formula	symmetry	functional	remark	result
HfO3Pb	Pbam	r2SCAN meta-GGA	with spin-orbit coupling	energy above the convex hull of competing phases 35 meV atom⁻¹
CdGa32Al3N36	P3m1	r2SCAN meta-GGA	-	energy above the convex hull of competing phases 39 meV atom⁻¹; DOS at the Fermi level 0.06 per eV per atom
La3Cu2O7	Cmcm	r2SCAN+U	-	energy above the convex hull of competing phases 28 meV atom⁻¹